When tetragonal Co$_4$Mn$_4$N (P4/mmm, tetragonal) is calculated with DFT (r2SCAN), the cell volume (Z = 1) is 100.4 Å³.
We ran DFT (r2SCAN) on CdCrO4 (I41/amd) and found that its cell volume is 311.0 Å³ and its number of atoms in the cell is 24.
When Zr2TiGaC (Cmcm) is calculated with SevenNet-l3i5 (machine-learned potential), the cell volume (20 atoms) is 337.7 Å³.
When monoclinic N$_5$TiZr$_3$ (C2/m, monoclinic) is calculated with DFT (r2SCAN), the cell volume is 418.7 Å³, the number of atoms in the cell is 36 and the volume per atom is 11.63 Å³.
When cubic Pt$_3$Si (Pm$\bar{3}$m, cubic) is calculated with DFT (r2SCAN), the cell volume is 58.41 Å³, the number of atoms in the cell is 4 and the volume per atom is 14.60 Å³.
We ran DFT (PBEsol) on monoclinic AlAuS$_2$ (P2/c, monoclinic) and found that its cell volume is 147.3 Å³ and its number of formula units Z is 2.
We ran GFN1-xTB (tight binding) on trigonal SiSn (P3m1, trigonal) and found that its cell volume is 550.6 Å³ and its number of formula units Z is 10.
We ran DFT (r2SCAN) on LaV3O9 (C2221) and found that its cell volume is 840.8 Å³ and its number of atoms in the cell is 52.
We ran DFT (PBE) on SiGe7 (P3m1) and found that its cell volume is 187.4 Å³ and its number of atoms in the cell is 8.
When β-Bi$_2$O$_{11}$Ti$_4$ is calculated with CAM-B3LYP, the cell volume is 414.1 Å³ and the number of formula units Z is 2.
When Zr4V4SiGe3 (Pm) is calculated with DFT (PBEsol), the cell volume (12 atoms) is 195.9 Å³.
We ran DFT (r2SCAN) on orthorhombic Ac$_2$F$_5$I (Immm, orthorhombic) and found that its cell volume (Z = 2) is 338.1 Å³ and its volume per atom is 21.13 Å³.